r2SCAN with HSE06 band edges gives O_S in 6H-zinc sulfide (site 2a at 0 0 0.13, in the growth that favours it most) an energy of defect formation with the Fermi level at the gap centre of 0.62 eV.
r2SCAN predicts that BaAu₄Si₂ in Cmmm has a R at λ = 450 nm of 55 %, a R at λ = 550 nm of 52 %, a R at λ = 633 nm of 50 % and a R at λ = 650 nm of 50 %.
r2SCAN+rVV10 gives LaY₃Rh₃PtSbTe₃ in Amm2 (temperature: 300) a c-axis lattice thermal conductivity at 300 K from the Boltzmann transport equation with r2SCAN of 1.68 W m⁻¹ K⁻¹.
r2SCAN+rVV10 gives Hf₂₄Ti₉.₃O₆₆.₇ glass (remark: a learned potential made the glass) a site-averaged Hf Born charge of 5.14 e, a site-averaged O Born charge of -2.51 e and a site-averaged Ti Born charge of 4.73 e.
r2SCAN predicts that Be₄SO₃ in Amm2 (+2% biaxial strain in the (001) plane, other dimensions held) has a static εr of 9.8.
r2SCAN gives Ge₂SnTeS₃ in Cm (remark: doubtful: it relaxed to a cell whose proportions differ from the given one's by over 8%) a formation energy of -0.21 eV atom⁻¹.
r2SCAN gives Hg4Mg3Se2Te5 in R3m a lowest Γ-point phonon frequency excluding acoustic modes (imaginary reported as negative) of 13.74 cm-1.
r2SCAN gives Ca3Cu2O5 in Immm a splitting between the top valence band and the next same-spin band of 0.00 eV.
r2SCAN with HSE06 band edges predicts that O on P's site in BaCuSi2P3 in P21/m (site 4f at 0.38 0.55 0.25) has a trap level Et − Ev (+/−) of 0.74 eV and a trap depth Ec − Et (+/−) of 0.40 eV.
r2SCAN+U gives FeTaNbO₆ in P4₂nm an EFG Vzz (Nb) of 2.37 ×10²¹ V/m², an EFG asymmetry (Nb) of 0.61, a magnitude of e²qQ/h at the Nb site of 18.3 MHz and a highest pure quadrupole resonance frequency of niobium of 2.95 MHz.
r2SCAN gives CeWO5 in C2/c a mean Ce Bader volume of 15.7 Å3, a mean W Bader volume of 8.6 Å3 and a mean O Bader volume of 14.9 Å3.
r2SCAN gives Y₄NiGa in P2₁/m a formation energy of -0.34 eV atom⁻¹.
r2SCAN gives Ce3Ni2Si8 in Cmmm a D(EF) of 0.51 per eV per atom.
r2SCAN+rVV10 gives W₂Mo₄CoRu₃ in Amm2 (remark: doubtful: the cell and its end members may not have kept one structure) an excess enthalpy over a mechanical mixture of I4mm WMo₂Co₂ and I4mm WMo₂Ru₂ of -30.72 meV atom⁻¹.
HSE06 predicts that ordered K₁.₅Na₀.₅HfS₃ in C2/m has a calculated Eg (direct) of 3.39 eV, a calculated E_gap with SO coupling of 3.15 eV and a calculated lowest direct energy gap with spin–orbit effects of 3.38 eV.
r2SCAN gives Y₂Fe₂B₂CN in P4mm an EFG Vzz (Fe) of 0.43 ×10²¹ V/m², an EFG asymmetry (Fe) of 0.95, an EFG Vzz (C) of -2.38 ×10²¹ V/m², an EFG asymmetry (C) of 0.00, an EFG Vzz (N) of -1.46 ×10²¹ V/m² and an EFG asymmetry (N) of 0.00.
r2SCAN gives Ca₂LaGa₄ in Immm a cell volume per atom of 25.4 Å³/atom.
r2SCAN predicts that LaTa2Ru2 in I4/mmm has an interband ε2 at 0.5 eV of 55, an interband ε2 at 0.75 eV of 31, an interband ε2 at 1 eV of 28, an interband ε2 at 1.25 eV of 23, an interband ε2 at 1.5 eV of 24 and an interband ε2 at 2 eV of 21.
r2SCAN predicts that Ba₂Cu(PO₄)₂ in C2/m (at 300 K) has a frequency at 50% cumulative lattice thermal conductivity of 50 cm-1 and a frequency at 90% cumulative lattice thermal conductivity of 168 cm-1.
r2SCAN with HSE06 band edges gives Cl on Se's site in TlPt2Se3 in P-3m1 (in the growth that favours it most) an energy of defect formation with the Fermi level at the gap centre of 1.33 eV.
MACE-MPA-0 (machine-learned potential) predicts that CsNa₂RhCl₆ in R3̄ has a cell volume per atom of 32.4 Å³/atom.
r2SCAN gives Y₂Co₂Ga in Immm a R at λ = 450 nm of 50 %, a R at λ = 550 nm of 52 %, a R at λ = 633 nm of 54 % and a R at λ = 650 nm of 54 %.
r2SCAN + spin-orbit coupling predicts that mobile holes (h⁺) in titanyl sulfate (TiO(SO₄)) in C2/c (remark: The holes are so heavy that they may hop rather than move in bands, which the calculation assumes) has a Seebeck coefficient (1e+18 cm⁻³ doping, 600 K) of 801 μV K⁻¹, a Seebeck coefficient (1e+19 cm⁻³ doping, 600 K) of 603 μV K⁻¹, a Seebeck coefficient (1e+20 cm⁻³ doping, 600 K) of 404 μV K⁻¹ and a Seebeck coefficient (1e+21 cm⁻³ doping, 600 K) of 203 μV K⁻¹.
r2SCAN+U gives orthorhombic copper(II) tantalate in Pmmm a formation energy of -2.67 eV atom⁻¹.
r2SCAN+rVV10 gives C₁₅H₁₃Cl₂CoN₅S in P1̄ a Bader partial charge averaged over Co sites of 1.17 e, a Bader partial charge averaged over C sites of 0.15 e, a Bader partial charge averaged over N sites of -0.64 e, a Bader partial charge averaged over H sites of 0.10 e, a Bader partial charge averaged over S sites of -0.12 e and a Bader partial charge averaged over Cl sites of -0.68 e.
r2SCAN+rVV10 gives Fe₂Te in P3̄m1 (remark: metallic, and in good metals electrons carry most of the heat) a Pugh ratio (K/G) of 1.79, a longitudinal sound velocity of 3.23 km/s, a shear sound velocity of 1.83 km/s, an average speed of sound of 2.03 km/s, a θD of 227 K and a glass limit of κ_lat of 0.54 W m⁻¹ K⁻¹.
PBEsol gives Rb₂KCu₃P₂ in R3̄m (remark: without LO-TO splitting) a highest-frequency Γ mode without LO–TO splitting of 369 cm-1.
r2SCAN predicts that CaPt₄Tl in F4̄3m has a R at λ = 450 nm of 59 %, a R at λ = 550 nm of 59 %, a R at λ = 633 nm of 58 % and a R at λ = 650 nm of 57 %.
r2SCAN predicts that Mg₂ZrRh in I4/mmm has an orbital-resolved DOS at EF for Zr 4d (eV⁻¹ per Zr atom) of 0.98 and an orbital-resolved DOS at EF for Rh 4d (eV⁻¹ per Rh atom) of 0.30.
HSE06 predicts that the Mg_In-N_O complex in bixbyite indium oxide (remark: the host may rearrange around Mg_In–N_O(+4)) has a trap level Et − Ev (4+/2+) of 1.01 eV and a trap depth Ec − Et (4+/2+) of 1.60 eV.
r2SCAN gives PtAlO₂ in R3̄m a platinum 5d occupation number per atom of 8.7, an occupied Pt 5d band center relative to the Fermi level of -3.24 eV, an aluminum 3p occupation number per atom of 0.7, an occupied Al 3p band center relative to the Fermi level of -7.18 eV, an oxygen 2p occupation number per atom of 5.1 and an occupied O 2p band center relative to the Fermi level of -6.34 eV.
r2SCAN+rVV10 predicts that Cs₂SnTe₃ in P1̄ has a calculated lowest direct energy gap with spin–orbit effects of 1.33 eV.